Calculated properties

[GGA-PBEsol] rock salt LaSe [Fm-3m]: magnetic moment = 0.00 μB/formula unit
[r²SCAN] orthorhombic Pd2Cu8AgAu13 [Cmm2]: magnetic moment = 0.00 μB/formula unit
[r2SCAN+rVV10] rhombohedral WTeSe [R3m]: magnetic moment = 0.00 μB/formula unit
[r2SCAN+rVV10] orthorhombic TcF4 [Cmce]: magnetic moment = 0.00 μB/formula unit
[r²SCAN] tetragonal Zr5Fe3 [P4/mmm]: magnetic moment = 3.97 μB/formula unit
[HSE] triclinic Cu2WO4 [P-1]: magnetic moment = 0.00 μB/formula unit
[r²SCAN] Sr3CaMn2FeO10 [I4mm] (remark: the magnetic order is undecided): magnetic moment = 2.43 μB/formula unit
[GGA-PBE] orthorhombic TaNi2 [Fddd]: magnetic moment = 0.00 μB/formula unit